Calculated properties

When Cs2CdCl2F2 in I4/mmm, #139 is calculated with r²SCAN with spin–orbit coupling, the spin-orbit-induced spin splitting in the valence band is 0.00 meV, the coefficient α of the SOC-induced valence-band spin splitting is 0.00 eV Å, the spin splitting of the conduction band is 0.00 meV and the conduction band spin splitting parameter αc is 0.00 eV Å.
We ran r²SCAN with spin–orbit coupling on Na3LiTi2O6 in C2/m, #12 and found that its spin-orbit-induced spin splitting in the valence band is 0.00 meV, its coefficient α of the SOC-induced valence-band spin splitting is 0.00 eV Å, its spin splitting of the conduction band is 0.00 meV and its conduction band spin splitting parameter αc is 0.00 eV Å.
When In3AsSe3 in Cm, #8 is calculated with r²SCAN with spin–orbit coupling, the spin-orbit-induced spin splitting in the valence band is 3 meV, the spin splitting of the conduction band is 1 meV and the conduction band spin splitting parameter αc is 0.23 eV Å.
We ran r²SCAN with spin–orbit coupling on Tl3GeTe3 in P-1, #2 and found that its spin-orbit-induced spin splitting in the valence band is 0.00 meV, its coefficient α of the SOC-induced valence-band spin splitting is 0.00 eV Å, its spin splitting of the conduction band is 0.00 meV and its conduction band spin splitting parameter αc is 0.00 eV Å.
When C10H14N4S2 in P21/c is calculated with r²SCAN with spin–orbit coupling, the spin-orbit-induced spin splitting in the valence band is 0.00 meV, the coefficient α of the SOC-induced valence-band spin splitting is 0.00 eV Å, the spin splitting of the conduction band is 0.00 meV and the conduction band spin splitting parameter αc is 0.00 eV Å.
We ran r²SCAN with spin–orbit coupling on Sr3Si4P6 in P2_1/m, #11 and found that its spin-orbit-induced spin splitting in the valence band is 0.00 meV, its coefficient α of the SOC-induced valence-band spin splitting is 0.00 eV Å, its spin splitting of the conduction band is 0.00 meV and its conduction band spin splitting parameter αc is 0.00 eV Å.
When RbAlSe2 in Fddd, #70 is calculated with r²SCAN with spin–orbit coupling, the spin-orbit-induced spin splitting in the valence band is 0.00 meV, the coefficient α of the SOC-induced valence-band spin splitting is 0.00 eV Å, the spin splitting of the conduction band is 0.00 meV and the conduction band spin splitting parameter αc is 0.00 eV Å.
We ran r²SCAN with spin–orbit coupling on Ca3BrCl5 in Cmmm and found that its spin-orbit-induced spin splitting in the valence band is 0.00 meV, its coefficient α of the SOC-induced valence-band spin splitting is 0.00 eV Å, its spin splitting of the conduction band is 0.00 meV and its conduction band spin splitting parameter αc is 0.00 eV Å.
When Na2LiGaAs2 in Cmce, #64 is calculated with r²SCAN with spin–orbit coupling, the spin-orbit-induced spin splitting in the valence band is 0.00 meV, the coefficient α of the SOC-induced valence-band spin splitting is 0.00 eV Å, the spin splitting of the conduction band is 0.00 meV and the conduction band spin splitting parameter αc is 0.00 eV Å.
When RbCuThTe3 in Cmcm is calculated with r²SCAN with spin–orbit coupling, the spin-orbit-induced spin splitting in the valence band is 0.00 meV, the coefficient α of the SOC-induced valence-band spin splitting is 0.00 eV Å, the spin splitting of the conduction band is 0.00 meV and the conduction band spin splitting parameter αc is 0.00 eV Å.
We ran r²SCAN with spin–orbit coupling on GaTiSbO6 in P42nm and found that its spin-orbit-induced spin splitting in the valence band is 0.00 meV and its spin splitting of the conduction band is 0.00 meV.
When Ag2SnSiS4 in Pmn21 is calculated with r²SCAN with spin–orbit coupling, the spin-orbit-induced spin splitting in the valence band is 15 meV and the spin splitting of the conduction band is 35 meV.
We ran r²SCAN with spin–orbit coupling on AgPb2Cl5 in C2/c, #15 and found that its spin-orbit-induced spin splitting in the valence band is 0.00 meV, its coefficient α of the SOC-induced valence-band spin splitting is 0.00 eV Å, its spin splitting of the conduction band is 0.00 meV and its conduction band spin splitting parameter αc is 0.00 eV Å.
We ran r²SCAN with spin–orbit coupling on NaAl(CN2)2 in Pbcn, #60 and found that its spin-orbit-induced spin splitting in the valence band is 0.00 meV, its coefficient α of the SOC-induced valence-band spin splitting is 0.00 eV Å, its spin splitting of the conduction band is 0.00 meV and its conduction band spin splitting parameter αc is 0.00 eV Å.
When YTaNi2Sn2 in Pmn2_1, #31 is calculated with r²SCAN with spin–orbit coupling, the spin-orbit-induced spin splitting in the valence band is 10 meV, the coefficient α of the SOC-induced valence-band spin splitting is 0.14 eV Å, the spin splitting of the conduction band is 25 meV and the conduction band spin splitting parameter αc is 0.41 eV Å.
We ran r²SCAN with spin–orbit coupling on KIn(BF4)2 in P-3, #147 and found that its spin-orbit-induced spin splitting in the valence band is 0.00 meV, its coefficient α of the SOC-induced valence-band spin splitting is 0.00 eV Å, its spin splitting of the conduction band is 0.00 meV and its conduction band spin splitting parameter αc is 0.00 eV Å.
We ran r²SCAN with spin–orbit coupling on LaAs3O9 in Cmcm, #63 and found that its spin-orbit-induced spin splitting in the valence band is 0.00 meV, its coefficient α of the SOC-induced valence-band spin splitting is 0.00 eV Å, its spin splitting of the conduction band is 0.00 meV and its conduction band spin splitting parameter αc is 0.00 eV Å.
When Ca2CeCl8 in C2/m is calculated with r²SCAN with spin–orbit coupling, the spin-orbit-induced spin splitting in the valence band is 0.00 meV, the coefficient α of the SOC-induced valence-band spin splitting is 0.00 eV Å, the spin splitting of the conduction band is 0.00 meV and the conduction band spin splitting parameter αc is 0.00 eV Å.
When LaSnTe3 in C2/m, #12 is calculated with r²SCAN with spin–orbit coupling, the spin-orbit-induced spin splitting in the valence band is 0.00 meV, the coefficient α of the SOC-induced valence-band spin splitting is 0.00 eV Å, the spin splitting of the conduction band is 0.00 meV and the conduction band spin splitting parameter αc is 0.00 eV Å.
When Tl2CeAg2Te4 in C2/m, #12 is calculated with r²SCAN with spin–orbit coupling, the spin-orbit-induced spin splitting in the valence band is 0.00 meV, the coefficient α of the SOC-induced valence-band spin splitting is 0.00 eV Å, the spin splitting of the conduction band is 0.00 meV and the conduction band spin splitting parameter αc is 0.00 eV Å.
When Rb2LiAsS4 in Fddd, #70 is calculated with r²SCAN with spin–orbit coupling, the spin-orbit-induced spin splitting in the valence band is 0.00 meV, the coefficient α of the SOC-induced valence-band spin splitting is 0.00 eV Å, the spin splitting of the conduction band is 0.00 meV and the conduction band spin splitting parameter αc is 0.00 eV Å.
We ran r²SCAN with spin–orbit coupling on silicon(II) sulfide in Cmc2_1, #36 and found that its spin-orbit-induced spin splitting in the valence band is 0.00 meV and its spin splitting of the conduction band is 0.00 meV.
We ran r²SCAN with spin–orbit coupling on Cs2Mo5O16 in C2/c, #15 and found that its spin-orbit-induced spin splitting in the valence band is 0.00 meV, its coefficient α of the SOC-induced valence-band spin splitting is 0.00 eV Å, its spin splitting of the conduction band is 0.00 meV and its conduction band spin splitting parameter αc is 0.00 eV Å.
We ran r²SCAN with spin–orbit coupling on NaLi3GeO4 in I4_1/a, #88 and found that its spin-orbit-induced spin splitting in the valence band is 0.00 meV, its coefficient α of the SOC-induced valence-band spin splitting is 0.00 eV Å, its spin splitting of the conduction band is 0.00 meV and its conduction band spin splitting parameter αc is 0.00 eV Å.
We ran r²SCAN with spin–orbit coupling on CsNaMg2P2 in P4mm and found that its spin-orbit-induced spin splitting in the valence band is 0.00 meV, its spin splitting of the conduction band is 0.00 meV and its conduction band spin splitting parameter αc is 0.08 eV Å.
When CaZn2(AsO4)2 in P-1 is calculated with r²SCAN with spin–orbit coupling, the spin-orbit-induced spin splitting in the valence band is 0.00 meV, the coefficient α of the SOC-induced valence-band spin splitting is 0.00 eV Å, the spin splitting of the conduction band is 0.00 meV and the conduction band spin splitting parameter αc is 0.00 eV Å.
We ran r²SCAN with spin–orbit coupling on C8H9BrOS in P-1, #2 and found that its spin-orbit-induced spin splitting in the valence band is 0.00 meV, its coefficient α of the SOC-induced valence-band spin splitting is 0.00 eV Å, its spin splitting of the conduction band is 0.00 meV and its conduction band spin splitting parameter αc is 0.00 eV Å.
When C12H24Br2FeN24O6 in P-1, #2 is calculated with r²SCAN with spin–orbit coupling, the spin-orbit-induced spin splitting in the valence band is 0.00 meV, the coefficient α of the SOC-induced valence-band spin splitting is 0.00 eV Å, the spin splitting of the conduction band is 0.00 meV and the conduction band spin splitting parameter αc is 0.00 eV Å.
When layered double perovskite Cs4CdSb2Cl12 is calculated with r²SCAN with spin–orbit coupling, the spin-orbit-induced spin splitting in the valence band is 0.00 meV, the coefficient α of the SOC-induced valence-band spin splitting is 0.00 eV Å, the spin splitting of the conduction band is 0.00 meV and the conduction band spin splitting parameter αc is 0.00 eV Å.
When CsAg(BF4)2 in R-3, #148 is calculated with r²SCAN with spin–orbit coupling, the spin-orbit-induced spin splitting in the valence band is 0.00 meV, the coefficient α of the SOC-induced valence-band spin splitting is 0.00 eV Å, the spin splitting of the conduction band is 0.00 meV and the conduction band spin splitting parameter αc is 0.00 eV Å.
We ran r²SCAN with spin–orbit coupling on thortveitite-type YDS and found that its spin-orbit-induced spin splitting in the valence band is 0.00 meV, its coefficient α of the SOC-induced valence-band spin splitting is 0.00 eV Å, its spin splitting of the conduction band is 0.00 meV and its conduction band spin splitting parameter αc is 0.00 eV Å.
When C11H11ClNO5Re in Pc, #7 is calculated with r²SCAN with spin–orbit coupling, the spin-orbit-induced spin splitting in the valence band is 4 meV and the spin splitting of the conduction band is 0.00 meV.